Calculated properties

According to DFT (r2SCAN), RbSn (space group I41/acd) (temperature: 600, carriers: holes, doping: 19) has a hole drift mobility along the second-best axis at T = 600 K from AMSET of 3 cm² V⁻¹ s⁻¹, a POP share of the total hole scattering rate at 600 K (pure crystal) of 98 %, a hole POP scattering rate at 600 K (undoped crystal) of 298.4 per ps, an AMSET carrier mobility at a p-type doping level of 10¹⁹ cm⁻³ and T = 600 K of 3 cm² V⁻¹ s⁻¹, an electrical conductivity σ computed with AMSET for 10¹⁹ cm⁻³ hole doping at 600 K of 5 S/cm and a doping-optimised p-type AMSET power factor along the most favourable axis at 600 K of 1.2 μW/(cm K²).